r2SCAN gives Ag3O4ReTe in #19 a total magnetization per formula unit of 0.00 Bohr magnetons.

LAK predicts that Rb2MgCrH6 in P-3m1 (remark: another spin order may be lower) has a total magnetization per formula unit of 2.0 Bohr magnetons.